Compound & Symmetry & Functional & Result \\
\hline
Mn$_3$OCl$_5$ & P$\bar{1}$ & r²SCAN+U+rVV10 & volume of the unit cell (Z = 2) 373.3 Å³; volume per atom 20.74 Å³ \\
SiC & Pmm2 & GFN1-xTB (tight binding) & volume of the unit cell 92.81 Å³; number of atoms in the cell 8 \\
InGa2AlAs4 & R3m & PET-MAD-S 1.6 (machine-learned potential) & volume of the unit cell (hexagonal axes) 581.4 Å³; number of atoms in the cell 24; volume per atom 24.22 Å³ \\
NaHS & R3m & r2SCAN meta-GGA & volume of the unit cell (hexagonal axes) 152.5 Å³; number of atoms in the cell 9 \\
V$_2$CaO$_6$ & C2/m & PET-MAD-S 1.6 (machine-learned potential) & volume of the unit cell (Z = 2) 221.9 Å³ \\
GaSbO$_4$ & P2/c & r2SCAN meta-GGA & volume of the unit cell 127.2 Å³; number of atoms in the cell 12; volume per atom 10.60 Å³ \\
Ga$_2$ZnO$_4$ & R$\bar{3}$ & r2SCAN meta-GGA & volume of the unit cell (hexagonal axes) 1654 Å³; number of formula units Z 18 \\
MgFe2PdO6 & R3 & HSE06 hybrid DFT & volume of the unit cell (hexagonal axes, 30 atoms) 305.7 Å³ \\